Simulation summary

monoclinic PdOsSbTe3 (No. 4) | DFT (r2SCAN) | total spin moment 0.00 μB/formula unit
Cs4ZnO3 (C2/c) | DFT-PBE | net moment per formula unit 0.00 μB
Mn13Pd7Si (Imm2) | DFT (r2SCAN) (remark: the magnetic order is undecided) | magnetic moment per formula unit 4.05 μB
monoclinic CsPdSe2 (No. 12) | r2SCAN+rVV10 | total magnetic moment per formula unit 0.00 μB
PuSn (Fm-3m) | DFT (LDA) (remark: not the ground state) | net moment per formula unit 5.22 μB
Na6VO5Br (F-43m) | DFT (r2SCAN) | total magnetization 0.00 μB per formula unit
tetragonal NaFe4As2 (No. 136) | DFT (r2SCAN) | net magnetic moment 0.00 μB/formula unit
trigonal Sc2O2S (No. 164) | DFT (r2SCAN) | net magnetic moment 0.00 μB per formula unit